K3Ba2RuO6 in C2/m was studied in r²SCAN shifted to the HSE06 gap, where its n(0) equals 2.00, its optical permittivity ε_opt equals 3.99, its n(589 nm) equals 2.09, its long-wavelength Δn equals 0.079, its birefringence Δn at 589 nm equals 0.102 and its Abbe coefficient equals 12. Ca1 O6 Zn5 in C222 was studied in DFT (PBEsol) (remark: without LO-TO splitting), where its maximum zone-center phonon frequency (no LO-TO splitting) equals 537 cm-1. N2 O4 in P2_1/c was studied in r²SCAN+rVV10, where its electric field gradient V_zz at N equals -3.12 ×10²¹ V/m², its electric field gradient asymmetry η at the nitrogen nucleus equals 0.26, its N quadrupolar coupling constant C_Q (absolute value) equals 1.54 MHz and its position of the highest-frequency peak in the nitrogen NQR spectrum equals 1.26 MHz. Within DFT (r2SCAN), Al1 Ca1 I1 O6 in P-31c is found to have an E_hull of 0.0 meV per atom, a cohesion energy of 4.62 eV per atom, a ρ of 4.39 g/cm³ and a formation enthalpy with spin-orbit coupling of -1.947 eV per atom. Within DFT (r2SCAN), Ag1 Ba2 Pd2 in Immm is found to have a V/N of 26.9 Å3/atom. Within DFT (r2SCAN), H8 La1 Mg2 Mn1 in P-3m1 is found to have an enthalpy of formation of -0.43 eV per atom. O vacancy in amorphous Sc2O3 (mean over sites, Fermi level at the valence band's top, against O2 molecules) was studied in hybrid DFT (HSE06) (remark: this method failed its lab check; a learned potential made the glass), where its defect formation enthalpy in charge state +2 equals -2.42 eV, its defect formation enthalpy in charge state +1 equals 1.82 eV, its defect formation enthalpy in charge state 0 equals 6.16 eV, its defect formation enthalpy in charge state -1 equals 11.19 eV and its defect formation enthalpy in charge state -2 equals 16.46 eV. a cubic FeCo(110)/tetragonal SrHCl(001) stack was studied in r²SCAN+rVV10 (remark: this method failed a lab check: work of separation), where its interfacial work of separation equals 0.559 J/m2. Within r²SCAN+rVV10, Cs1 Ga1 Pb1 Se3 in Cmcm is found to have an occupied Ga 4s band centre relative to the VBM of -7.22 eV, a 4p-projected electron count per Ga site in the occupied bands of 1.7, a 4p-projected electron count per Se site in the occupied bands of 4.7 and an occupied Se 4p band centre relative to the VBM of -2.32 eV. Ba3 Sb4 Sc2 in C2/m was studied in hybrid DFT (HSE06), where its computed minimum direct band gap equals 0.64 eV, its computed energy gap including spin-orbit interaction equals 0.35 eV and its computed direct band gap with SOC equals 0.61 eV. Within PBE0, F5 Rb1 Zr1 in P-1 is found to have a computed minimum direct band gap of 8.89 eV, a ρ of 4.37 g/cm³ and an energy relative to the most stable decomposition products of 0 meV per atom. ScInAl2N4 in R3m was studied in DFT (r2SCAN), where its a equals 3.061 angstrom, its cell length c equals 30.06 angstrom, its ρ equals 5.510 g/cm³, its average distance from each atom to its closest neighbor equals 2.138 angstrom, its shortest Sc–X distance (X in the first shell) equals 2.193 angstrom and its maximum first-shell bond length around scandium equals 2.210 angstrom. a Ni2Si/CdZnTe2(001) stack was studied in r²SCAN with HSE06 band edges (remark: this method failed a lab check: a barrier's change between two contacts on one III–V crystal; this method failed a lab check: a barrier's change between two nitrides or other such compounds on Si or Ge), where its n-type Schottky barrier height equals 0.84 eV and its p-type Schottky barrier height equals 0.64 eV. Within PET-OMat-S (machine-learned potential), BiSb3S6 in P21/m is found to have an enthalpy of formation of -0.27 eV per atom. Within r²SCAN+rVV10, MnTa2S6 in P-1 is found to have an electric field gradient V_zz at Mn of 1.70 ×10²¹ V/m², an electric field gradient asymmetry η at the manganese nucleus of 0.91, a Mn quadrupolar coupling constant C_Q (absolute value) of 13.6 MHz, a position of the highest-frequency peak in the manganese NQR spectrum of 3.65 MHz, an electric field gradient V_zz at Ta of -8.67 ×10²¹ V/m² and an electric field gradient asymmetry η at the tantalum nucleus of 0.84. Within DFT (r2SCAN), La2Ni4GaAl in P-3m1 is found to have a resistivity–mean free path product along the worst axis of 17.9 ×10⁻¹⁶ Ω m².